Computed values

crystal & symmetry & case & theory & remark & work function [eV] \\
\hline
delafossite CoPtO$_2$(0001) slab & - & terminated by O over Co & r2SCAN+U & - & 8.44 \\
Fe$_3$Ni$_2$N(100) slab & P4$_1$32, No. 213 & - & r2SCAN+rVV10 & - & 4.52 \\
CaIr$_2$P$_2$(10-11) slab & P3$_2$21, No. 154 & terminated by a half-occupied layer of Ir over P & r²SCAN & - & 4.54 \\
Sc$_4$ZrN$_5$(110) slab & I4/mmm, No. 139 & - & r²SCAN & - & 2.37 \\
Y$_3$Ni$_2$In$_3$(11-20) slab & P-62m, No. 189 & terminated by 2 In over In & r²SCAN & - & 4.31 \\
Ti$_3$P(010) slab & Cmcm, No. 63 & - & PBEsol & - & 4.04 \\
MgMnRhPt(110) slab & F-43m, No. 216 & 6.5 Å thick film & LDA & - & 4.68 \\
V$_3$Ir$_2$Pt(001) slab & P4/mmm, No. 123 & terminated by a half-occupied layer of Pt over V & r²SCAN & - & 4.41 \\
AuGa(011) slab & Pnma, No. 62 & - & r2SCAN+rVV10 & - & 4.44 \\
Au$_2$ZnAl$_2$(010) slab & Pmmn, No. 59 & 6.5 Å thick film & HSE06 & doubtful & 4.47 \\
Ti$_4$InGaN$_2$(10-11) slab & P-6m2, No. 187 & terminated by In over Ti & r²SCAN & - & 3.85 \\
Zr$_3$CoNiPdAl$_3$(11-21) slab & P-6, No. 174 & terminated by NiAl over Zr & r²SCAN & - & 4.29 \\
β-ZrSi(001) slab & Cmcm, No. 63 & - & r²SCAN & - & 3.54 \\
Mg$_2$PdSn$_2$ & - & (101)-oriented film, ~9 Å thick, indexed on the ordered crystal's axes & SCAN+rVV10 & - & 3.91 \\
HfAuIn(001) slab & Cmcm, No. 63 & 6.8 Å thick film & HSE06 & - & 3.61 \\
Mg$_3$LaY$_2$Ir$_3$(010) slab & Amm2, No. 38 & 18.8 Å thick film & HSE12 & - & 2.93 \\
SrSb2 & P21/m & (010) surface, 13.0 Å film & HSE06 & - & 3.64 \\
NiAu$_5$ & - & (100)-oriented film, ~13 Å thick ({100} of the parent tetragonal lattice), outermost Au replaced by Cu & r²SCAN & - & 4.68 \\
A15 Nb$_3$Te(210) slab & - & - & r²SCAN & - & 3.94 \\
CaAs$_2$(001) slab & Pnma, No. 62 & 15.5 Å thick film & r2SCAN+D3(BJ)+SOC & - & 3.47 \\
YAlC(101) slab & Cmcm, No. 63 & - & r²SCAN & - & 3.57 \\
Ti$_2$GeN(0001) slab & P6$_3$/mmc, No. 194 & terminated by Ti over N & r²SCAN & - & 4.80 \\
HfPtPd$_2$(001) slab & Cmcm, No. 63 & 4.6 Å thick film & r²SCAN & - & 4.91 \\
Sc$_4$Ag$_2$InAl(10-10) slab & R-3m, No. 166 & 7.0 Å thick film & r²SCAN & - & 3.62 \\